Calculations on the β-AlGaO3–β-AlIn0.25Ga0.75O3 heterointerface, (010) orientation, at the in-plane lattice constant of β-Al0.5Ga1.5O3 with a dielectric-dependent hybrid with spin–orbit coupling yield an electron barrier from the first layer into the second of -0.490 eV, a calculated first layer's gap of 6.261 eV and a calculated second layer's gap of 5.827 eV.
Calculations on the β-Al0.25In0.5Ga1.25O3–β-In0.25Ga1.75O3 heterointerface, (−201) orientation, at the in-plane lattice constant of β-In0.25Ga1.75O3 with a dielectric-dependent hybrid with spin–orbit coupling yield an electron barrier from the first layer into the second of -0.087 eV, a calculated first layer's gap of 4.630 eV and a calculated second layer's gap of 4.757 eV.
With HSE06 with spin–orbit coupling, we obtain for the ZnO–Mg0.25Cd0.25Zn0.5O heterointerface, (0001) orientation, at the in-plane lattice constant of ZnO an electron barrier from the first layer into the second of -0.266 eV, a calculated first layer's gap of 2.47 eV and a calculated second layer's gap of 2.38 eV.
With HSE06 with spin–orbit coupling, we obtain for InP/Hg0.25Cd0.1875Mg0.5625S0.75Te0.25 on InP(110) (remark: this method failed a lab check: barrier for electrons) an electron barrier from the first layer into the second of -0.0173 eV.